DFT results

When VCuRb2S4 (Fddd, #70) is calculated with vdW-DF3-opt2, the conventional cell volume (Z = 8) is 1642 Å³.
When Pd3LaSi2 (Imma, #74) is calculated with r2SCAN, the unit cell volume is 418.3 Å³, the number of formula units Z is 4 and the volume per atom is 17.43 Å³.